Calculated properties

Q: What does DFT (PBEsol) give for IrCo3Ni (Imm2, no. 44) (ε_biax = +1% in the (010) plane)?
A: The distance from nickel to the furthest atom in its first coordination sphere is 2.579 Å and the strain along the (010) plane normal is -1.087 %.